Calculations on K2PuCl6 (potassium plutonium chloride) (P-3m1, #164) with PET-OMat-S (machine-learned potential) yield a unit cell volume of 280.5 Å³ and a number of atoms in the cell of 9.